## Tl(BF4)F in P-1
r2SCAN results
computed minimum direct energy gap: 3.26 eV
computed fundamental gap including spin–orbit effects: 3.17 eV

## MnFe3 in Pmma
LDA results
remark: doubtful: it includes the strain energy of another functional's geometry
energy relative to the ordered Fm-3m structure: -10.15 meV atom⁻¹

## Cd7SeTe7Zn in R3m
Stillinger-Weber (force field) results
G_VRH: 20.94 GPa
isotropic Young's modulus in the Voigt–Reuss–Hill (VRH) scheme: 54.45 GPa
c11: 77.17 GPa
c12: 32.07 GPa
c13: 28.46 GPa
c33: 76.57 GPa

## C6H12N4OS in P-1
r²SCAN+rVV10 shifted to the HSE06 gap results
computed blueshift of the absorption onset from the bandgap: 0.09 eV
direct absorption edge (α = 10 μm⁻¹): 3.73 eV
optical absorption coefficient for vertical transitions at a wavelength of 589 nm: 0.00 per μm
maximum theoretical PV efficiency for a 0.5-micrometer-thick absorber (direct absorption only): 0.5 %

## AsGe3Te4 in Imm2
r²SCAN+rVV10 results
DOS(E_F) (with SOC): 0.32 per eV per atom

## CsNdSe2 in P63/mmc, (10-11) slab
r²SCAN+rVV10 results
specific surface energy: 0.58 J m-2

## MgPdSc4Zn2 in R-3m
r2SCAN results
Re(ε) at 633 nm: -0.95
imaginary part of the dielectric function at 633 nm: 15

## CuNSTi in R-3m, at 4 GPa
PET-OMat-S (machine-learned potential) results
cell volume per atom: 12.6 Å³/atom

## Mn5P3Sr in Cmcm
r2SCAN results
computed VBM–CBM gap: 0.00 eV

## CdO6TeTi in P-31c
r2SCAN results
enthalpy of formation: -1.97 eV per atom

## β-Al2TiO5 in Cmcm
the Bethe-Salpeter equation (on r²SCAN's bands) results
lowest singlet exciton binding energy from the Bethe–Salpeter equation: 1.323 eV
singlet–triplet exchange splitting of the lowest exciton: 287.4 meV
oscillator strength of the first bright exciton along its strongest polarization direction: 0.4 per nm³
first bright exciton's total oscillator strength: 0.13 per nm³
energy difference ΔE between the first non-dark singlet state and the lowest singlet state: 26 meV
splitting between the lowest singlet and the lowest bright exciton: 26 meV

## Tm(OH)2Cl in Pnma
r²SCAN+rVV10 results
electron effective mass m*: 1.00 m_0

## Co4FeMn3 in P4/mmm
r2SCAN results
bulk modulus K: 205 GPa

## Mn3Fe5 in Cmmm
r2SCAN results
saturation magnetization: 1.87 T
P(E_F): -55 %

## Al6Ge5(10-11)/AgInTe2(110) junction
r²SCAN+rVV10 results
minimum distance across the interface d_min: 2.56 angstrom

## Au2Pd5 in C2/c
r2SCAN results
average Bader charge of Pd: 0.05 e
average Bader charge of Au: -0.12 e

## Al4CO4 in Cmc21, V(Al), Wyckoff 8b, (x, y, z) = (0.23, 0.34, 0.79)
r²SCAN with HSE06 band edges results
remark: further charges may be stable
emission bandwidth at 300 K for hole capture by a center of charge 0: 0.84 eV

## Cd4SSeTe2 in I-42m
r²SCAN+rVV10 results
high-frequency edge of the phonon DOS: 270 cm^-1
highest Γ-point LO phonon wavenumber: 270 cm^-1
first moment of the normalized phonon density of states: 123 cm^-1
Θ_D from the first moment of the phonon DOS: 236 K
maximum phonon gap width Δω_max: 69 cm^-1
zero-point vibrational energy: 22.9 meV atom⁻¹

## Dy2Pd2Cd in P4/mbm
r2SCAN results
average Bader charge of Dy: 1.56 e
average Bader charge of Pd: -1.34 e
average Bader charge of Cd: -0.45 e

## Zr3Si2/Si(111) contact, with segregated Zn
r²SCAN with HSE06 band edges results
remark: this method failed its lab check
n-type SBH: 0.23 eV
p-type SBH: 0.89 eV

## Ni2Si3 in P63/mmc, (10-10) slab, outermost layer a half layer of Si, subsurface NiSi
r2SCAN results
outward shift δz of outer Si atoms with respect to mid-slab: -0.49 angstrom

## Cu2Pd5Te in I4/mmm
r2SCAN results
Re(ε) at 633 nm: -7.8
imaginary part of the dielectric function at 633 nm: 18

## C3Mo2Ti2 in I4/mmm
LAK results
density of states within about 0.2 eV of the Fermi energy: 0.515 states/eV per atom

## Cs3Pu2Se6Th in C2/m
r²SCAN+rVV10 results
magnetic moment on the thorium atom: 0.06 μ_B
magnetic moment on the plutonium atom: 5.13 μ_B